Computed values

When orthorhombic Mg6ZnGa5 (Cmmm, No. 65) is calculated with r²SCAN, the mean Bader atomic volume of magnesium is 6.7 Å³, the mean Bader atomic volume of zinc is 26.7 Å³ and the mean Bader atomic volume of gallium is 30.4 Å³.

We ran r2SCAN+rVV10 on monoclinic AgBrCl (Cm, No. 8) and found that its mean Bader atomic volume of silver is 17.7 Å³, its mean Bader atomic volume of bromine is 31.2 Å³ and its mean Bader atomic volume of chlorine is 27.6 Å³.

We ran r²SCAN on tetragonal Ir4PdGa5 (P4/mmm, No. 123) and found that its mean Bader atomic volume of iridium is 18.0 Å³, its mean Bader atomic volume of palladium is 16.7 Å³ and its mean Bader atomic volume of gallium is 10.3 Å³.

We ran r²SCAN on orthorhombic BaRhIn3 (Pnma, No. 62) and found that its mean Bader atomic volume of barium is 28.6 Å³, its mean Bader atomic volume of rhodium is 23.1 Å³ and its mean Bader atomic volume of indium is 25.9 Å³.

We ran r²SCAN on orthorhombic ZnMnTiS4 (Imma, No. 74) and found that its mean Bader atomic volume of zinc is 13.4 Å³, its mean Bader atomic volume of manganese is 10.6 Å³, its mean Bader atomic volume of titanium is 9.1 Å³ and its mean Bader atomic volume of sulfur is 24.8 Å³.

We ran r²SCAN on auerbakhite (Tl2MnAs2S5) and found that its mean Bader atomic volume of thallium is 31.9 Å³, its mean Bader atomic volume of manganese is 12.0 Å³, its mean Bader atomic volume of arsenic is 21.3 Å³ and its mean Bader atomic volume of sulfur is 26.5 Å³.

When Ag6TeS2 (C2/m) is calculated with r2SCAN+rVV10, the mean Bader atomic volume of silver is 21.3 Å³, the mean Bader atomic volume of tellurium is 35.1 Å³ and the mean Bader atomic volume of sulfur is 25.9 Å³.

We ran r²SCAN on orthorhombic BaMg2Ag (Cmcm, No. 63) and found that its mean Bader atomic volume of barium is 32.5 Å³, its mean Bader atomic volume of magnesium is 18.7 Å³ and its mean Bader atomic volume of silver is 48.0 Å³.